Calculated properties

| formula | space group | case | functional | remark | result |
|---|---|---|---|---|---|
| VN3S2Cl2 | P-1 | - | r2SCAN+rVV10 | - | electron effective mass in a direction tilted 24 degrees from the a axis 4.4 m₀; electron effective mass along an axis tilted 12 degrees from [101] 16 m₀; effective mass of electrons (10° from the normal to the a–c plane) 27 m₀ |
| Ti2MnFeNi2Al2 | P-4m2 | - | MACE-MPA-0 (machine-learned potential) | - | softest optical mode frequency at q = 0 (negative if unstable) 136.5 cm⁻¹ |
| In3GaAl3P7 | R3m | +1% biaxial strain in the (0001) plane | r²SCAN | - | me* 0.17 m₀ |
| ZrCaN₂ | R-3m, No. 166 | P = 8 GPa | HSE06 | - | calculated smallest valence-to-conduction band gap at the same k-point 2.031 eV |
| CdCuCsS₂ | Cmme, No. 67 | - | PBEsol | - | bulk modulus 23 GPa |
| Cs2NpBr8 | C2/m | - | r2SCAN+rVV10 shifted to the HSE06 gap | - | calculated blueshift of the absorption onset from the bandgap 0.11 eV; optical absorption edge at 10 μm⁻¹ (direct transitions only) 3.42 eV; α_dir(589 nm) 0.00 per μm; maximum theoretical PV efficiency for a 0.5-micrometer-thick absorber (direct absorption only) 5.9 % |
| C₁₀H₉NO₃S | P-1, No. 2 | - | HSE06 | - | calculated minimum direct band gap 4.54 eV; calculated band gap with SOC 4.54 eV |
| double perovskite NbLa₂LiO₆ | - | valence-band holes | HSE06+SOC | - | thermopower S with 1e+18 carriers/cm³ at 600 K 828 μV/K; thermopower S with 1e+19 carriers/cm³ at 600 K 629 μV/K; thermopower S with 1e+20 carriers/cm³ at 600 K 431 μV/K; thermopower S with 1e+21 carriers/cm³ at 600 K 232 μV/K |
| SrCaZnAs2 | Cmc21 | - | HSE06+SOC | - | σaa/τ at zero doping and T = 600 K 3.9e-05 ×10¹⁸ per Ω m s; σaa/τ at zero doping and T = 900 K 0.0043 ×10¹⁸ per Ω m s; intrinsic σ/τ along b at 600 K 9e-06 ×10¹⁸ per Ω m s; intrinsic σ/τ along b at 900 K 0.00092 ×10¹⁸ per Ω m s; undoped electrical conductivity over relaxation time along the c axis at 600 K 1.9e-05 ×10¹⁸ per Ω m s; undoped electrical conductivity over relaxation time along the c axis at 900 K 0.0019 ×10¹⁸ per Ω m s |
| ZnGeN2 | P21/c | (100) surface, ending in Zn over N, from the bulk band edges | HSE06 | - | surface electron affinity (EA) 3.05 eV |
| Sc₂Te₃ | C2/c, No. 15 | - | r2SCAN+rVV10 | - | elastic stiffness C46 7.1 GPa |
| amorphous Si93N7 at 2.336 g/cm³ | - | - | r2SCAN+rVV10 | a learned potential made the glass | cell pressure -0.5 GPa |
| MnBaTeO₆ | P312, No. 149 | - | r2SCAN+U | - | shear modulus of elasticity 46.6 GPa; Young's modulus E 122 GPa; negative ratio of transverse to axial strain 0.30; D_calc 5.23 g/cm^3; bulk modulus B 98.3 GPa; universal anisotropy index A^U 1.1 |
| Pb₂OsO₆H | Cm, No. 8 | - | r²SCAN | - | zz component of the Pb electric-field-gradient tensor in its principal axis system -10.0 ×10²¹ V/m²; lead electric field gradient (EFG) asymmetry parameter 0.89; zz component of the H electric-field-gradient tensor in its principal axis system 3.63 ×10²¹ V/m²; hydrogen electric field gradient (EFG) asymmetry parameter 0.02; magnitude of the H quadrupole coupling constant 0.251 MHz; highest pure quadrupole resonance frequency of hydrogen 0.190 MHz |
| Ca3Al2O6 | I4/mmm | Li on Ca's site, site 4e at 0 0 0.18, in the growth that favours it most | r2SCAN with HSE06 band edges | further charges may be stable | formation energy in the 0 charge state with the Fermi level at the valence band maximum 1.74 eV; formation energy in the -1 charge state with the Fermi level at the valence band maximum 2.34 eV |
| Tl₅RbBr₆ | C2/m, No. 12 | - | r2SCAN+rVV10 | - | elastic stiffness C11 30.3 GPa; elastic stiffness C12 12.8 GPa; elastic stiffness C13 19.5 GPa; elastic stiffness C22 30.4 GPa; elastic stiffness C23 19.5 GPa; elastic stiffness C33 23.7 GPa |
| CuSn5 | Cmmm | - | PET-OMat-S (machine-learned potential) | - | softest optical mode frequency at q = 0 (negative if unstable) -31.34 cm⁻¹ |
| Zr4Ta2SiC4 | C2/m | - | HSE03+SOC | - | calculated energy gap 0.00 eV |
| NiTiP | Pnma, No. 62 | (001) surface plane, top layer Ti, then P | r²SCAN | - | average surface stress (fxx + fyy)/2 (positive in tension) 3.9 N/m |
| In₂CuSe₂S₂ | C2, No. 5 | - | r2SCAN+rVV10 | - | net magnetization 0.08 μB per atom |
| In(101)/SmSF(001) interface | - | - | r2SCAN+rVV10 | - | shortest film–substrate distance 2.81 Å; dipole potential step across the interface -0.816 eV |
| ordered Cd₀.₂₅Zn₀.₇₅Se | Amm2, No. 38 | vacancy on the Cd sublattice | r2SCAN+rVV10 with HSE06 band edges | - | unpaired-spin count for q = -1 1; unpaired-spin count for q = -2 0.00 |
| CuPd₂Mg | P4/mmm, No. 123 | - | LDA | - | density of electronic states g(E) within roughly 0.2 eV on either side of the Fermi level 0.215 states/eV per atom; mean carrier speed at the Fermi energy 7.919 10⁵ m/s |
| K2InGaO4 | I-4 | - | r2SCAN+SOC | - | spin splitting of the valence band 0.00 meV; spin-splitting energy ΔE (CB) 0.00 meV |
| Ba2Mg2BiSbH2 | P21/m | 2 + 2 superlattice | GLLB-SC | - | calculated energy gap 1.95 eV |
| tetragonal ZrO₂(001)/BaNiF₆(10-10) interface | - | - | r2SCAN+rVV10 | - | W_sep 0.60 J/m²; shortest film–substrate distance 2.17 Å; dipole potential step across the interface 0.25 eV |
| SnCdPb₂Te₄ | R3m, No. 160 | - | PBEsol | - | softest optical mode frequency at q = 0 (negative if unstable) 43.24 cm⁻¹ |
| Zn₁₅Rh₂Sc₂ | R-3m, No. 166 | - | r²SCAN | - | zz component of the Sc electric-field-gradient tensor in its principal axis system -1.46 ×10²¹ V/m²; scandium electric field gradient (EFG) asymmetry parameter 0.00; magnitude of the Sc quadrupole coupling constant 7.76 MHz; highest pure quadrupole resonance frequency of scandium 1.66 MHz; zz component of the Rh electric-field-gradient tensor in its principal axis system 4.02 ×10²¹ V/m²; rhodium electric field gradient (EFG) asymmetry parameter 0.00 |
| CuC2N3 | Cmcm | holes | HSE06+SOC | - | thermopower S with 1e+18 carriers/cm³ at room temperature 676 μV/K; thermopower S with 1e+19 carriers/cm³ at room temperature 478 μV/K; thermopower S with 1e+20 carriers/cm³ at room temperature 280 μV/K; thermopower S with 1e+21 carriers/cm³ at room temperature 99 μV/K |
| half-Heusler PdMnSb | - | - | r²SCAN | - | magnitude of ms(Mn) with SOC 4.18 μB; total spin magnetic moment with spin-orbit coupling 4.21 μB per formula unit |
| MgO | Fm-3m, No. 225 | Al interstitial defect | r2SCAN with HSE06 band edges | further charges may be stable | transition level ε(3+/2+) measured from the VBM 4.44 eV; transition level ε(3+/2+) measured down from the CBM 2.10 eV; transition level ε(2+/+) measured from the VBM 4.82 eV; transition level ε(2+/+) measured down from the CBM 1.72 eV; transition level ε(+/0) measured from the VBM 6.49 eV; donor ionization energy (+/0) 0.05 eV |
| SnZn₂S₄ | I-42m, No. 121 | (101) surface plane | r2SCAN+rVV10 | - | surface electron affinity (semilocal DFT) 4.49 eV; E_vac − E_VBM (semilocal DFT) 6.62 eV |